When Zr2CrFe3 [R-3m, no. 166] is calculated with HSE06 (remark: not the ground state), the magnetic moment per formula unit is 9.13 μB.
We ran HSE06 on Li5BiO5 [P-1] and found that its magnetic moment per formula unit is 0.00 μB.
We ran r²SCAN on Nb3Ru5B2 [P4/mbm, no. 127] and found that its magnetic moment per formula unit is 0.00 μB.
When W7Mo24Fe [Fm-3m, no. 225] is calculated with r²SCAN, the magnetic moment per formula unit is 3.11 μB.
We ran GGA-PBE on LiBe2BS4 [Pc, no. 7] and found that its magnetic moment per formula unit is 0.00 μB.
When MnFeCo3Ni3 [P4mm, no. 99] is calculated with WC (remark: another spin order may be lower), the magnetic moment per formula unit is 10.31 μB.
We ran rev-vdW-DF2 on Pt5S4I2 [Immm, no. 71] and found that its magnetic moment per formula unit is 0.00 μB.
We ran GGA-PBE on LaRhSi [P213, no. 198] and found that its magnetic moment per formula unit is 0.00 μB.
When FeNi4Rh4 [I4/mmm, no. 139] is calculated with r²SCAN, the magnetic moment per formula unit is 9.42 μB.
When AcSn2IBr6 [P21/m] is calculated with r2SCAN+rVV10, the magnetic moment per formula unit is 0.00 μB.
We ran r2SCANh on zirconium orthogermanate (ZrGeO4) [I41/a, no. 88] and found that its magnetic moment per formula unit is 0.00 μB.
We ran MS-B86bl on CrTe2F [R-3m] and found that its magnetic moment per formula unit is 2.80 μB.
We ran r²SCAN on CoGa5 [I4/mcm, no. 140] and found that its magnetic moment per formula unit is 0.00 μB.
We ran mBEEF on Pb2FeMoO6 [I4/m] (remark: another spin order may be lower) and found that its magnetic moment per formula unit is 4.0 μB.
We ran r²SCAN on Ti2MnIr2AgGa2 [P-4m2, no. 115] and found that its magnetic moment per formula unit is 0.00 μB.
When RbCoAlF6 [Imma, no. 74] is calculated with r²SCAN, the magnetic moment per formula unit is 0.00 μB.
We ran vdW-DF2 on NiPt2Co [P4/mmm] and found that its magnetic moment per formula unit is 3.43 μB.
When rock-salt ytterbium monoarsenide is calculated with r2SCAN+D3 (remark: in its own antiferromagnetic order), the magnetic moment per formula unit is 0.00 μB.
When GdThPd2 [Amm2] is calculated with r²SCAN, the magnetic moment per formula unit is 7.50 μB.
When FePtSe [P-3m1] is calculated with HSE06+D3(BJ) (remark: another spin order may be lower), the magnetic moment per formula unit is 3.31 μB.
We ran r2SCAN+rVV10 on KSrBi2 [P4/mmm] and found that its magnetic moment per formula unit is 0.00 μB.
When V6NiGe [Pm-3, no. 200] is calculated with r²SCAN, the magnetic moment per formula unit is 3.08 μB.
When Zr2VAl3 [P63/mmc, no. 194] is calculated with r²SCAN, the magnetic moment per formula unit is 2.05 μB.
We ran optB88-vdW on CoNi5Al2 [I4/mmm, no. 139] and found that its magnetic moment per formula unit is 2.47 μB.